Simulation summary

| Crystal | Symmetry | System | Method | Electronic specific heat coefficient C$_{el}$/T [mJ/(mol K²)] |
|---|---|---|---|---|
| hexagonal Sc-Co-Ag compound Sc$_3$Co$_2$Ag$_3$ | P-62m, hexagonal | - | PBEsol+DMFT | 13.232 |
| monoclinic Fe-Al-Cd compound Fe$_2$AlCd$_{11}$ | Cm, monoclinic | - | PBEsol+DMFT | 113.90 |
| cubic niobium cobalt germanide (NbCo$_2$Ge) | Fm-3m, cubic | - | PBEsol+DMFT | 26.400 |
| tetragonal Sc-Nb-Co compound ScNbCo$_2$ | P4/mmm, tetragonal | (110) surface, 6.4 Å film | PBEsol+DMFT | 11.560 |